Calculated properties

Crystal  Space group  Functional  Result
monoclinic Mg4TaNbN6  #5  r2SCAN+D3(BJ)-ATM+SOC  unit cell volume 247.6 Å³; number of formula units Z 2
MgScIr4  F-43m  HSE12s  volume of the unit cell (24 atoms) 389.0 Å³; volume per atom 16.21 Å³